First-principles data

SmTl (Pm-3m) | DFT (r2SCAN) | highest mode slope 3.3 cm-1/GPa | highest mode Gruneisen parameter 2.50 | least Gruneisen parameter of modes from 50 cm-1 2.5 | bulk modulus 59 GPa
VAu4 (I4/m) | DFT (r2SCAN) | highest mode slope 2.9 cm-1/GPa | highest mode Gruneisen parameter 2.27 | least Gruneisen parameter of modes from 50 cm-1 2.27 | bulk modulus 146 GPa
lanthanum ruthenium boride LaRu3B2 (P6/mmm, hexagonal) | DFT (r2SCAN) | highest mode slope 5.5 cm-1/GPa | highest mode Gruneisen parameter 2.10 | least Gruneisen parameter of modes from 50 cm-1 -0.5 | bulk modulus 221 GPa
WNi4 intermetallic (I4/m, tetragonal) | DFT (r2SCAN) | highest mode slope 2.1 cm-1/GPa | highest mode Gruneisen parameter 2.05 | least Gruneisen parameter of modes from 50 cm-1 1.63 | bulk modulus 262 GPa
YPd2Si2 (I4/mmm) | DFT (r2SCAN) | highest mode slope 7.5 cm-1/GPa | highest mode Gruneisen parameter 2.37 | least Gruneisen parameter of modes from 50 cm-1 1.3 | bulk modulus 139 GPa